Formula  Space group  Theory  Volume of the unit cell (6 atoms) [Å³]  Volume per atom [Å³]
HfTiO4  P-4m2  DFT-PBEsol  61.45  10.24